Calculated properties

- Sr₂MgIn₄Ga₃ (P4̄m2, #115): r2SCAN ΔHf -0.42 eV/atom
- V₂Pt₂Se₅Te₃ (P3m1, #156): rVV10 (remark: doubtful: the average over energy may be far from the value at the Fermi level itself, and can even change the other way) average DOS within approximately ±0.4 eV of the Fermi level 0.588 states/eV per atom
- amorphous Ta70Ti30 oxide: r2SCAN+rVV10 (remark: a learned potential made the glass) vibrational specific heat (harmonic, T = 100 K) 0.141 kJ/(kg K), vibrational specific heat (harmonic, T = 150 K) 0.212 kJ/(kg K), vibrational specific heat (harmonic, T = 200 K) 0.268 kJ/(kg K), vibrational specific heat (harmonic, T = 250 K) 0.311 kJ/(kg K), vibrational specific heat (harmonic, T = 300 K) 0.343 kJ/(kg K), vibrational specific heat (harmonic, T = 400 K) 0.385 kJ/(kg K)
- amorphous Si78Y22 oxynitride with 73% N: r2SCAN+rVV10 (remark: a learned potential made the glass) dens. 3.57 g/cm^3
- Y₂Zn₅Si (Cmcm, #63), (131) face: r2SCAN+rVV10 specific surface energy 1.64 J/m²
- LaPd₃Ge (Cmcm, #63): r2SCAN C11 194 GPa, C12 104 GPa, C13 83.0 GPa, C22 168 GPa, C23 106 GPa, C33 148 GPa
- ZrPTe (Immm, #71): r2SCAN incompressibility 74 GPa
- BaAl₂Te₄ (I422, #97): r2SCAN+rVV10 and r2SCAN C11 40.1 GPa, C12 17.5 GPa, C13 16.7 GPa, C33 66.9 GPa, C44 20.0 GPa, C66 15.0 GPa